First-principles data

crystal; space group; theory; result
tetragonal AsCu2; P4/nmm; r2SCAN meta-GGA; volume of the unit cell (6 atoms) 83.88 Å³
orthorhombic AuCuZn; Imma; DFT-LDA; "unit cell volume 174.9 Å³; number of atoms in the cell 12; volume per atom 14.57 Å³"
cubic Br6Cs2IrTl; Fm-3m; r2SCAN+rVV10; cell volume (40 atoms) 1365 Å³
Tm5S7; C2/m; r2SCAN meta-GGA; "cell volume 521.3 Å³; number of formula units Z 2; volume per atom 21.72 Å³"